DFT results

Compound	Space group	Method	Result
LiNbN2	Pnma	r²SCAN	calculated direct gap Eg^dir 1.65 eV
TiRu2Be	No. 225	GGA-PBE	magnetization M 0.0 Bohr magnetons per atom
TlGaSe2	No. 140	HSE	calculated direct gap Eg^dir 0.93 eV
BaNiO2	No. 63	r²SCAN+rVV10 with independent particles and HSE06's gap, at long wavelengths	Δn(ω→0) in the IPA 0.254; zero-frequency IPA refractive index n(0) 2.13